Simulation summary

- C$_{4}$H$_{4}$N$_{8}$ (P2$_{1}$/c): r2SCAN+rVV10 unit cell volume (32 atoms) 319.0 Å³, volume per atom 9.970 Å³
- InGa$_{4}$As$_{5}$ (I-4m2): DFT (PBEsol) cell volume 475.1 Å³, number of atoms in the cell 20
- TaW5B2H (Amm2): DFT (r2SCAN) volume of the unit cell (Z = 2) 219.2 Å³
- Au$_{4}$Al$_{3}$ (I4/mmm): SevenNet-0 (machine-learned potential) unit-cell volume (14 atoms) 239.7 Å³
- TiSi2O6 (P-31m): r2SCAN+rVV10 unit-cell volume (9 atoms) 77.07 Å³
- CsNaGeF$_{6}$ (C2): DFT (r2SCAN) unit cell volume (18 atoms) 338.3 Å³
- AgSbOS (P3m1): DFT (PBEsol) cell volume V 79.20 Å³, number of atoms in the cell 4
- NaSnN (P6$_{3}$mc): HSEsol unit-cell volume 101.8 Å³, number of formula units Z 2, volume per atom 16.97 Å³
- CrReO$_{6}$ (Fm-3m): DFT (r2SCAN) conventional cell volume (Z = 4) 392.3 Å³
- Sr$_{2}$CaAsPO$_{8}$ (R3m): DFT (PBEsol) volume of the conventional unit cell (hexagonal axes) 504.7 Å³, number of atoms in the cell 39
- MgRu$_{2}$B$_{2}$ (P4/mbm): hybrid DFT (HSE06) volume of the unit cell (10 atoms) 104.5 Å³
- VSnO4 (Cmmm): DFT (r2SCAN) cell volume (12 atoms) 131.1 Å³
- LiV2Os (Fm-3m): DFT (r2SCAN) unit-cell volume 216.8 Å³, number of formula units Z 4
- SrSiO2(OH)2 (P212121): DFT (r2SCAN) conventional cell volume (32 atoms) 347.8 Å³
- Ba$_{4}$ZrO$_{6}$ (R-3c): DFT (PBEsol) unit-cell volume (hexagonal axes) 1190 Å³, number of atoms in the cell 66
- TiS (P-6m2): DFT (PBEsol) unit cell volume (Z = 1) 28.61 Å³